1. Na2MgCo3O8 (C2/m): r²SCAN+U energy above hull 49 meV/atom, density 4.05 g/cm³
2. ZrSiO4 (I41/amd), Al on Si's site next to N on O's site: PBE0 (remark: Al_Si–N_O(+4) has rearranged away from the named sites) transition level above valence band (+4/+3) 1.79 eV
3. Y3Pt2CuIn3 (P-62m): DFT-r2SCAN field gradient Vzz (In) -7.33 ×10²¹ V/m², field gradient's asymmetry (In) 0.39, quadrupole coupling size (In) 137 MHz, highest NQR line (In) 22.5 MHz
4. (10-14) NaGdSe2 surface (R-3m): DFT-r2SCAN surface ionization energy 5.27 eV
5. Hf2VW (Fm-3m): DFT-r2SCAN (remark: doubtful) mean distance to the nearest neighbour 2.885 Å, lattice constant a 6.662 Å, mean distance from the Hf site to its 8 nearest neighbours 2.885 Å
6. C18H14AuCl2PS (P-1): r²SCAN+rVV10 mean Bader charge (Au) 0.61 e, mean Bader charge (C) -0.15 e, mean Bader charge (P) 2.56 e, mean Bader charge (H) 0.08 e, mean Bader charge (S) -0.56 e, mean Bader charge (Cl) -0.52 e
7. monoclinic Nb2Se3(10-1)/tetragonal BaTiO3(110) interface: r²SCAN+rVV10 with HSE06 band edges (remark: this method failed a lab check: a barrier's change between two metals on one substrate) electron barrier 0.56 eV, hole barrier 2.72 eV
8. VSbO5 (C2/c): DFT-r2SCAN electrons per atom (filled shells, V 3d) 2.9, band centre from the valence band top (filled shells, V 3d) -3.38 eV, electrons per atom (filled shells, Sb 5s) 0.6, band centre from the valence band top (filled shells, Sb 5s) -8.12 eV, electrons per atom (filled shells, Sb 5p) 1.0, band centre from the valence band top (filled shells, Sb 5p) -4.80 eV
9. Sr4Fe3IrSi4 (Pm): r²SCAN+rVV10 states at the Fermi level per eV per atom of its element (Sr 4d) 0.36, states at the Fermi level per eV per atom of its element (Fe 3d) 0.62, states at the Fermi level per eV per atom of its element (Ir 5d) 0.30, states at the Fermi level per eV per atom of its element (Si 3p) 0.18
10. Tm2CdIn5 (Pbam): phonons alone in r²SCAN, at 300 K mean free path of electrons at 300 K in r2SCAN, with any correction for spin-orbit coupling 12.3 nm, phonon-limited resistivity at 300 K 14.56 μΩ cm
11. I4/mmm SnF4(001) on P4/nmm ThOSe(001): r²SCAN+rVV10 with HSE06 band edges valence offset (film less substrate) -5.61 eV, conduction offset (film less substrate) -1.38 eV
12. beta-K2SO4-type Ba2SiO4, K substituting for Ba, 4c site (0.34, 0.25, 0.92), most favorable growth conditions for this defect: r²SCAN with HSE06 band edges (remark: further charges may be stable) formation energy with Fermi level in mid gap -1.12 eV